{"formula": "CaGd2Te4", "sg": "P2/m", "xc": "Boltzmann equation in r²SCAN", "remark": "without scattering by spins", "highest-to-lowest directional ratio of lattice thermal conductivity κ_l at 300 K obtained by solving the BTE with r2SCAN force constants": 2.19, "r2SCAN phonon thermal conductivity κ_ph in the direction of poorest heat conduction at 300 K [W/(m·K)]": 1.60, "isotropic average of the lattice thermal conductivity tensor at 300 K (Boltzmann transport, r2SCAN meta-GGA) [W/(m·K)]": 2.64}
{"formula": "Hf3C2N", "sg": "P-3m1", "xc": "the bands' velocities (r²SCAN, with PBEsol's spin-orbit correction)", "Drude plasma energy at the r2SCAN level, with any correction for the spin-orbit interaction [eV]": 5.19}